Calculations on ZnSeO3 (Pbca) with BLYP yield a unit cell volume (Z = 8) of 666.4 Å³.
Calculations on Ti3CuAu2 (P4/nmm) with DFT (r2SCAN) yield a unit cell volume (12 atoms) of 191.9 Å³.
With r2SCAN+U, we obtain for Li3MnOF3 (P4/mmm) a unit cell volume (24 atoms) of 218.9 Å³.
Calculations on LuCdAl (P-3m1, #164) with DFT (r2SCAN) yield a unit cell volume (6 atoms) of 130.3 Å³.